Computed values

Formula, Symmetry, System, Method, Remark, Result, experimental value
NiMgCl4, "R-3m, #166", -, r²SCAN+U, the magnetic order is undecided, magnetic moment 0.33 μB per atom, -
Ni3Si, Pm-3m, -, PET-MAD-S 1.6 (machine-learned potential), -, lowest optical phonon at the zone centre (negative if imaginary) 209.6 cm⁻¹, -
romarchite (tin monoxide), -, "2D sheet, 4-layer-thick film", PBE+D3(BJ), -, cleavage energy 0.58 J/m², -
TlCl, Cmcm, -, HSE06, -, calculated band gap 3.02 eV, TlCl (Pm-3m): band gap = 3.22 eV (indirect)